[r²SCAN] YCuGa (Pnma): electrons per atom (filled shells, Y 4d) = 2.1, band centre from the Fermi level (filled shells, Y 4d) = -2.29 eV, electrons per atom (filled shells, Cu 3d) = 9.7, band centre from the Fermi level (filled shells, Cu 3d) = -3.21 eV, electrons per atom (filled shells, Ga 4s) = 1.2, band centre from the Fermi level (filled shells, Ga 4s) = -6.46 eV
[r²SCAN] ordered V₂In₀.₅Ga₀.₅N (P6̄m2): electrons per atom (filled shells, V 3d) = 3.7, band centre from the Fermi level (filled shells, V 3d) = -2.45 eV, electrons per atom (filled shells, In 5s) = 1.1, band centre from the Fermi level (filled shells, In 5s) = -6.14 eV, electrons per atom (filled shells, In 5p) = 2.3, band centre from the Fermi level (filled shells, In 5p) = -3.59 eV
[r²SCAN] HfNiCuSi₂ (I4̄m2): electrons per atom (filled shells, Hf 5d) = 3.3, band centre from the Fermi level (filled shells, Hf 5d) = -3.03 eV, electrons per atom (filled shells, Ni 3d) = 8.9, band centre from the Fermi level (filled shells, Ni 3d) = -2.52 eV, electrons per atom (filled shells, Cu 3d) = 9.7, band centre from the Fermi level (filled shells, Cu 3d) = -4.33 eV
[r²SCAN] TiTaPdPt (P4mm): electrons per atom (filled shells, Pt 5d) = 9.0, band centre from the Fermi level (filled shells, Pt 5d) = -3.55 eV
[r2SCAN+rVV10] Rb2TlLaBr6 (P21/c): electrons per atom (filled shells, La 4f) = 0.2, band centre from the valence band top (filled shells, La 4f) = -1.07 eV, electrons per atom (filled shells, Br 4p) = 5.5, band centre from the valence band top (filled shells, Br 4p) = -1.39 eV
[r2SCAN+U] Cs₂CeFe₂O₆ (R3̄m): electrons per atom (filled shells, Cs 5p) = 5.9, band centre from the valence band top (filled shells, Cs 5p) = -7.21 eV, electrons per atom (filled shells, Ce 5d) = 1.5, band centre from the valence band top (filled shells, Ce 5d) = -2.85 eV, electrons per atom (filled shells, Ce 4f) = 0.9, band centre from the valence band top (filled shells, Ce 4f) = -1.47 eV
[r2SCAN+U] GaNpSn₂Br₈ (P2/m): electrons per atom (filled shells, Ga 4s) = 2.0, band centre from the valence band top (filled shells, Ga 4s) = -3.37 eV, electrons per atom (filled shells, Ga 4p) = 0.9, electrons per atom (filled shells, Np 6d) = 1.7, electrons per atom (filled shells, Np 5f) = 4.2, band centre from the valence band top (filled shells, Np 5f) = -0.71 eV
[r²SCAN] SrNi₃Ge₂ (C2/m): electrons per atom (filled shells, Ni 3d) = 8.9, band centre from the Fermi level (filled shells, Ni 3d) = -1.95 eV, electrons per atom (filled shells, Ge 4s) = 1.6, band centre from the Fermi level (filled shells, Ge 4s) = -9.10 eV, electrons per atom (filled shells, Ge 4p) = 3.3, band centre from the Fermi level (filled shells, Ge 4p) = -3.32 eV
[r²SCAN] Sr₃SbO₆ (R3̄): electrons per atom (filled shells, Sb 5s) = 0.7, band centre from the Fermi level (filled shells, Sb 5s) = -6.84 eV, electrons per atom (filled shells, Sb 5p) = 1.0, band centre from the Fermi level (filled shells, Sb 5p) = -3.66 eV, electrons per atom (filled shells, O 2p) = 5.1, band centre from the Fermi level (filled shells, O 2p) = -1.47 eV
[r²SCAN] CaPt₂ZnSi₂ (P3̄m1): electrons per atom (filled shells, Pt 5d) = 9.1, band centre from the Fermi level (filled shells, Pt 5d) = -4.33 eV, electrons per atom (filled shells, Zn 3d) = 10, band centre from the Fermi level (filled shells, Zn 3d) = -8.06 eV, electrons per atom (filled shells, Si 3p) = 3.3, band centre from the Fermi level (filled shells, Si 3p) = -4.04 eV
[r²SCAN] CaSnTeO₆ (P3̄1c): electrons per atom (filled shells, Te 5p) = 1.2, band centre from the valence band top (filled shells, Te 5p) = -4.81 eV, electrons per atom (filled shells, O 2p) = 5.1, band centre from the valence band top (filled shells, O 2p) = -1.97 eV
[r2SCAN+rVV10] Tl₃AgNp₂S₆ (C2/m): electrons per atom (filled shells, Np 5f) = 3.9, band centre from the valence band top (filled shells, Np 5f) = -1.00 eV, electrons per atom (filled shells, S 3p) = 4.5, band centre from the valence band top (filled shells, S 3p) = -2.49 eV
[r²SCAN] YbSeO4 (Cmcm): electrons per atom (filled shells, Yb 5d) = 0.8, band centre from the Fermi level (filled shells, Yb 5d) = -7.05 eV, band centre from the Fermi level (filled shells, Yb 4f) = -0.07 eV, electrons per atom (filled shells, Se 4p) = 1.5, band centre from the Fermi level (filled shells, Se 4p) = -9.66 eV
[r2SCAN+U] MgCr₂Sb₂(PO₄)₄ (P1̄): electrons per atom (filled shells, P 3p) = 1.1, band centre from the valence band top (filled shells, P 3p) = -7.15 eV, electrons per atom (filled shells, O 2p) = 5.0, band centre from the valence band top (filled shells, O 2p) = -5.03 eV
[r²SCAN] Fe₂RhGe (F4̄3m): electrons per atom (filled shells, Ge 4p) = 3.1, band centre from the Fermi level (filled shells, Ge 4p) = -4.70 eV
[r²SCAN] Al2(SeO4)3 (Pbcn): electrons per atom (filled shells, Al 3p) = 0.7, band centre from the valence band top (filled shells, Al 3p) = -5.78 eV, electrons per atom (filled shells, Se 4p) = 1.4, band centre from the valence band top (filled shells, Se 4p) = -5.82 eV, electrons per atom (filled shells, O 2p) = 4.9, band centre from the valence band top (filled shells, O 2p) = -2.47 eV
[r2SCAN+rVV10] C16H8F6O2 (P21/c): electrons per atom (filled shells, C 2p) = 2.6, band centre from the valence band top (filled shells, C 2p) = -5.54 eV, electrons per atom (filled shells, H 1s) = 0.6, band centre from the valence band top (filled shells, H 1s) = -6.74 eV, electrons per atom (filled shells, O 2p) = 4.6, band centre from the valence band top (filled shells, O 2p) = -5.82 eV
[r²SCAN] HfCrMn (Pm): electrons per atom (filled shells, Hf 5d) = 3.1, band centre from the Fermi level (filled shells, Hf 5d) = -1.86 eV, electrons per atom (filled shells, Cr 3d) = 5.1, band centre from the Fermi level (filled shells, Cr 3d) = -1.92 eV, electrons per atom (filled shells, Mn 3d) = 5.7, band centre from the Fermi level (filled shells, Mn 3d) = -2.67 eV
[r²SCAN] Ba₈Au₅F (I4̄): electrons per atom (filled shells, Ba 5p) = 6.0, band centre from the Fermi level (filled shells, Ba 5p) = -14.55 eV, electrons per atom (filled shells, Au 5d) = 9.8, band centre from the Fermi level (filled shells, Au 5d) = -4.77 eV, electrons per atom (filled shells, F 2p) = 5.8, band centre from the Fermi level (filled shells, F 2p) = -6.66 eV
[r²SCAN] Au₃InGaSn (P2₁/m): electrons per atom (filled shells, Sn 5p) = 2.5, band centre from the Fermi level (filled shells, Sn 5p) = -3.79 eV
[r2SCAN+rVV10] Ba₄AgTe₃ (Pmmm): electrons per atom (filled shells, Te 5p) = 5.4, band centre from the Fermi level (filled shells, Te 5p) = -3.11 eV
[r2SCAN+rVV10] C₁₀H₁₄CoN₂O₁₀P₂ (P2₁/c): electrons per atom (filled shells, C 2p) = 2.6, band centre from the valence band top (filled shells, C 2p) = -5.89 eV, electrons per atom (filled shells, P 3p) = 1.2, band centre from the valence band top (filled shells, P 3p) = -7.09 eV, electrons per atom (filled shells, O 2p) = 4.9, band centre from the valence band top (filled shells, O 2p) = -4.82 eV
[r²SCAN] Ca₅CdO₆ (C2/m): electrons per atom (filled shells, Cd 4d) = 10, band centre from the valence band top (filled shells, Cd 4d) = -6.37 eV, electrons per atom (filled shells, O 2p) = 5.4, band centre from the valence band top (filled shells, O 2p) = -1.15 eV
[r²SCAN] Ca₈N₄S (F4̄3m): electrons per atom (filled shells, N 2p) = 4.9, band centre from the valence band top (filled shells, N 2p) = -1.87 eV, electrons per atom (filled shells, S 3p) = 5.4, band centre from the valence band top (filled shells, S 3p) = -3.70 eV